First-principles data

Task: estimate the HISS result for TaGeSe2 in P-6m2.
Answer: wavenumber of the lowest-lying optical phonon at the Brillouin zone centre (negative if imaginary) 48.35 cm⁻¹

Task: estimate the r²SCAN+D3(BJ) result for trigonal Sn3HfSSe7 in P3m1.
Answer: wavenumber of the lowest-lying optical phonon at the Brillouin zone centre (negative if imaginary) 14.65 cm⁻¹

Task: estimate the DFT-PBEsol result for Ag2ZnPbSe4 in I-4 (on the lattice of Ag2ZnPbS4).
Answer: wavenumber of the lowest-lying optical phonon at the Brillouin zone centre (negative if imaginary) -42.85 cm⁻¹

Q: What does SevenNet-l3i5 (machine-learned potential) give for hexagonal ZnLuMg in P-62m?
A: The wavenumber of the lowest-lying optical phonon at the Brillouin zone centre (negative if imaginary) is 64.36 cm⁻¹.

Q: What does DFT-PBEsol give for TaSnSi2CGe3 in Cm?
A: The wavenumber of the lowest-lying optical phonon at the Brillouin zone centre (negative if imaginary) is 40.26 cm⁻¹.

Task: estimate the DFT-r2SCAN result for rhombohedral CdAu in R-3m.
Answer: wavenumber of the lowest-lying optical phonon at the Brillouin zone centre (negative if imaginary) 69.27 cm⁻¹

Q: What does DFT-r2SCAN give for orthorhombic GaTa in Cmcm?
A: The wavenumber of the lowest-lying optical phonon at the Brillouin zone centre (negative if imaginary) is 79.61 cm⁻¹.

Task: estimate the DFT-r2SCAN result for SrHg2In2 in I4/mmm.
Answer: wavenumber of the lowest-lying optical phonon at the Brillouin zone centre (negative if imaginary) 31.37 cm⁻¹